Calculated properties

When a vanadium-on-Pd substitution in orthorhombic PdCa2O4 in Pbam, #55 is calculated with r²SCAN with HSE06 band edges (remark: further charges may be stable), the 0–0 transition energy for hole capture starting from charge state 0 is 1.42 eV, the dFC (hole capture, initial charge state 0) is 0.87 eV, the classical barrier for nonradiative hole capture in charge state 0 is 0.08 eV and the peak emission energy Eem for hole capture at charge 0 (if radiative) is 0.54 eV.